DFT results

At the r²SCAN level, Pd₄Fe₃ (C2/m, #12) shows a mean Fe Bader volume of 11.2 Å3 and a mean Pd Bader volume of 16.0 Å3.
According to MACE-MPA-0 (machine-learned potential), MgRb₂SiSe₄ (I4̄2m, #121) (remark: without LO-TO splitting) has a top zone-centre optical mode of 391 cm⁻¹.
According to r²SCAN, Pd₂Mg₃La (C2/m, #12) has an interband part of Im ε(ω) at a photon energy of 0.5 eV of 111, an interband part of Im ε(ω) at a photon energy of 0.75 eV of 68, an interband part of Im ε(ω) at a photon energy of 1 eV of 46, an interband part of Im ε(ω) at a photon energy of 1.25 eV of 30, an interband part of Im ε(ω) at a photon energy of 1.5 eV of 19 and an interband part of Im ε(ω) at a photon energy of 2 eV of 11.
According to HSE06+D3, GaBiS (C2/m) (+1% biaxial strain in the (100) plane) has a lattice parameter a of 12.20 angstrom, a cell length b of 3.921 angstrom, a c-axis lattice parameter of 7.600 angstrom, a theoretical density of 6.111 g/cm^3, an average nearest-neighbor distance ⟨dNN⟩ of 2.467 angstrom and a smallest first-neighbour distance of bismuth of 2.694 angstrom.
According to r2SCAN+rVV10, the SiS₂ (010)/CaF₂ (110) interface has an interface separation energy of 0.216 J/m2, a shortest nearest-neighbor distance across the interface of 3.08 angstrom and an interfacial dipole shift of 0.0751 eV.
At the r2SCAN+rVV10 level, the NaCl (100)/CaZrO₃ (010) interface shows an interface separation energy of 1.11 J/m2, a shortest nearest-neighbor distance across the interface of 2.34 angstrom and an interfacial dipole shift of -0.109 eV.
At the r²SCAN level, ZnYCa₂ (P4mm, #99) shows a modulus of rigidity of 20.6 GPa, an elastic modulus of 50.2 GPa, a Poisson ratio (ν) of 0.22, a theoretical density of 3.07 g/cm^3, a bulk modulus B of 29.5 GPa and an AU of 0.12.
According to r²SCAN, Lu4Zr3O12 (P-1) has an E_form of -3.82 eV/atom.
According to HSE06, B hopping between interstitial positions in monoclinic ZrO₂ (q = +3) (remark: this method missed its lab check) has a diffusion barrier along [0 0 1] of 0.79 eV.
At the r²SCAN level, Al₂SrS₄ (Fddd, #70) (evaluated at temperature T = 300 K) shows an a-axis lattice thermal conductivity of 4.1 W/m-K, a lattice thermal conductivity along the b axis of 3.3 W/m-K and a κph ∥ c of 1.9 W/m-K.
According to r²SCAN, Zn₄Au₃Cu₄ (Immm, #71) has a computed band gap including spin-orbit coupling of 0.00 eV.
According to PBEsol, ZrPS (P4/nmm, #129) has a DOS near EF (about ±0.2 eV) of 0.327 states/eV per atom, an unscreened plasma energy averaged over polarisation directions of 4.937 eV, a basal-plane Drude plasma energy ħω_p of 5.830 eV, a c-axis Drude plasma frequency of 2.268 eV, a ρ × λ (directional average) of 14.80 10⁻¹⁶ Ω m² and a product of resistivity and electron mean free path in the ab plane of 10.95 10⁻¹⁶ Ω m².